Calculated properties

## MoO₂ in I4/m, No. 87
r2SCAN+U results
magnetic moment: 0.67 μB per atom

## Hf2TiBi2 in Cmc21
r2SCAN results
site moments (Ti): 0.29 μB